Computed values

| formula | symmetry | theory | remark | result |
|---|---|---|---|---|
| ScZrRuCu | No. 99 | MACE-MPA-0 (machine-learned potential) | without LO-TO splitting | ω_max(Γ) 224 cm^-1 |
| BiGeSe4 | No. 15 | r²SCAN+rVV10 | - | volume 30.4 Å^3/atom |